formula  space group  case  method  result
Zr<sub>2</sub>MoGa<sub>2</sub>  #127  -  DFT (r2SCAN)  density of states N(E) averaged over approximately E<sub>F</sub> ± 0.2 eV 0.565 states/eV per atom
YRhPO  P4/nmm  -  DFT (r2SCAN)  density of states N(E) averaged over approximately E<sub>F</sub> ± 0.2 eV 0.485 states/eV per atom
Y<sub>3</sub>Fe<sub>2</sub>B<sub>2</sub>N<sub>3</sub>  #139  ferromagnetic configuration  DFT (PBEsol)  density of states N(E) averaged over approximately E<sub>F</sub> ± 0.2 eV 0.254 states/eV per atom; spin polarisation in the vicinity of the Fermi level -31.78 %; max. atomic spin moment m<sub>s</sub> 1.373 Bohr magnetons
Sc6SiTe5  C2/m  (010) surface, 18.3 Å film  DFT (PBEsol)  density of states N(E) averaged over approximately E<sub>F</sub> ± 0.2 eV 0.648 states/eV per atom
TaCu  #63  -  r2SCAN+rVV10  density of states N(E) averaged over approximately E<sub>F</sub> ± 0.2 eV 0.667 states/eV per atom; ⟨v<sub>F</sub>⟩ 3.903 10⁵ m/s
MoRh  P4/mmm  (110) surface, 7.7 Å film  hybrid DFT (HSE06)  density of states N(E) averaged over approximately E<sub>F</sub> ± 0.2 eV 0.875 states/eV per atom
GaSnBi  #107  +1% equibiaxial strain in (100)  rev-vdW-DF2  density of states N(E) averaged over approximately E<sub>F</sub> ± 0.2 eV 0.524 states/eV per atom; ⟨v<sub>F</sub>⟩ 10.48 10⁵ m/s
MoWP2Sb2  Cm, no. 8  +2.4% (001) biaxial strain  DFT-LDA  density of states N(E) averaged over approximately E<sub>F</sub> ± 0.2 eV 0.267 states/eV per atom